Formula, Space group, Functional, Total magnetic moment per formula unit [μB]
Ti6PtZn, "Pm-3, no. 200", r²SCAN, 0.00